Calculated properties

With PBEsol, with HSE06's band energies, we obtain for MgGeAs2 (space group I-42d) an acoustic phonon contribution to electron resistivity (to the nearest 5%) of 5 %, an electron momentum relaxation time of 250 fs, a mobility of electrons along the most favourable axis, calculated with full matrix elements of 4100 cm² V⁻¹ s⁻¹, a magnitude of the Seebeck coefficient at an electron concentration of 10¹⁸ cm⁻³ in that model of 180 μV K⁻¹, an electron density-of-states effective mass (HSE06) of 0.11 m₀ and a relative contribution of acoustic modes to the resistivity of holes, to the nearest 5% of 5 %. With PBEsol, with HSE06's band energies, we obtain for InScO3 (space group R-3) an acoustic phonon contribution to electron resistivity (to the nearest 5%) of 0.00 %, an electron momentum relaxation time of 43 fs, a mobility of electrons along the most favourable axis, calculated with full matrix elements of 170 cm² V⁻¹ s⁻¹, a magnitude of the Seebeck coefficient at an electron concentration of 10¹⁸ cm⁻³ in that model of 340 μV K⁻¹, an electron density-of-states effective mass (HSE06) of 0.44 m₀ and a relative contribution of acoustic modes to the resistivity of holes, to the nearest 5% of 5 %.